{"formula": "BeSe(110) (F4̄3m) with a BaF₂(110) (Fm3̄m) overlayer", "xc": "r2SCAN+rVV10", "work of interfacial separation [J/m²]": 0.619, "minimum interfacial distance [Å]": 1.48, "potential step due to the interface dipole [eV]": -2.21}
{"formula": "R-3c Al2O3(0001) on R-3c Ga2O3(0001)", "xc": "r2SCAN+rVV10", "work of interfacial separation [J/m²]": 3.02, "minimum interfacial distance [Å]": 2.01, "potential step due to the interface dipole [eV]": 0.346}